| crystal | space group | method | volume of the unit cell [Å³] | number of atoms in the cell |
|---|---|---|---|---|
| CsSiO6I | P312 | PBE0+SOC | 142.7 | 9 |